Computed values

r2SCAN predicts that HfZr₃N₂ (#38) has a mean surface energy of the equilibrium shape of 2.10 J/m², a flatness of the equilibrium shape of 1.001, an elongation of the equilibrium shape of 1.05, a sphericity of the equilibrium shape of 0.94 and a formation energy of a 5 nm particle of -1.107 eV per atom.

r2SCAN predicts that Hf₅AuB₈Bi (#156) has a mean surface energy of the equilibrium shape of 0.82 J/m², a share of the equilibrium shape on its main form of face of 78 %, a flatness of the equilibrium shape of 6.39, an elongation of the equilibrium shape of 1, a sphericity of the equilibrium shape of 0.55 and a formation energy of a 5 nm particle of -0.733 eV per atom.

r2SCAN predicts that Fe₄BeSi₂B (#140) has a mean surface energy of the equilibrium shape of 1.94 J/m², a flatness of the equilibrium shape of 1.04, an elongation of the equilibrium shape of 1, a sphericity of the equilibrium shape of 0.97 and a formation energy of a 5 nm particle of 0.004 eV per atom.

r2SCAN gives La2MgO2 (I4/mmm) a mean surface energy of the equilibrium shape of 0.62 J/m², a flatness of the equilibrium shape of 1.17, an elongation of the equilibrium shape of 1, a sphericity of the equilibrium shape of 0.91 and a formation energy of a 5 nm particle of -2.327 eV per atom.

PBEsol gives Fe3Co4Si (I4/mmm) a mean surface energy of the equilibrium shape of 2.586 J/m², a flatness of the equilibrium shape of 1.01, an elongation of the equilibrium shape of 1, a sphericity of the equilibrium shape of 0.94 and a formation energy of a 5 nm particle of 0.024 eV per atom.

r2SCAN gives beta-barium orthotitanate a mean surface energy of the equilibrium shape of 0.70 J/m², a share of the equilibrium shape on its main form of face of 20 %, a flatness of the equilibrium shape of 1.02, an elongation of the equilibrium shape of 1.05, a sphericity of the equilibrium shape of 0.95 and a formation energy of a 5 nm particle of -3.188 eV per atom.

r2SCAN gives Nb₄GaB (#63) a mean surface energy of the equilibrium shape of 2.27 J/m², a share of the equilibrium shape on its main form of face of 30 %, a flatness of the equilibrium shape of 1.112, an elongation of the equilibrium shape of 1.07, a sphericity of the equilibrium shape of 0.94 and a formation energy of a 5 nm particle of -0.096 eV per atom.

r²SCAN+rVV10 predicts that SnGe₈As (#166) has a mean surface energy of the equilibrium shape of 0.53 J/m², a share of the equilibrium shape on its main form of face of 67 %, a flatness of the equilibrium shape of 3.86 and an elongation of the equilibrium shape of 1.

r2SCAN predicts that KBiO₂ (#15) has a mean surface energy of the equilibrium shape of 0.30 J/m², a share of the equilibrium shape on its main form of face of 31 %, a flatness of the equilibrium shape of 1.51, an elongation of the equilibrium shape of 1.3, a sphericity of the equilibrium shape of 0.86 and a formation energy of a 5 nm particle of -1.446 eV per atom.

r2SCAN predicts that MnIrO₄ (#65) has a mean surface energy of the equilibrium shape of 1.506 J/m², a share of the equilibrium shape on its main form of face of 38 %, a flatness of the equilibrium shape of 1.5, an elongation of the equilibrium shape of 1.09, a sphericity of the equilibrium shape of 0.89 and a formation energy of a 5 nm particle of -1.316 eV per atom.

r2SCAN predicts that CsSc₉Se₁₂ (#157) has a mean surface energy of the equilibrium shape of 0.30 J/m², a share of the equilibrium shape on its main form of face of 53 %, a flatness of the equilibrium shape of 2.79, an elongation of the equilibrium shape of 1, a sphericity of the equilibrium shape of 0.73 and a formation energy of a 5 nm particle of -1.812 eV per atom.

r2SCAN predicts that La4ScN5 (C2/m) has a mean surface energy of the equilibrium shape of 0.63 J/m², a share of the equilibrium shape on its main form of face of 61 %, a flatness of the equilibrium shape of 1, an elongation of the equilibrium shape of 1.27, a sphericity of the equilibrium shape of 0.85 and a formation energy of a 5 nm particle of -1.442 eV per atom.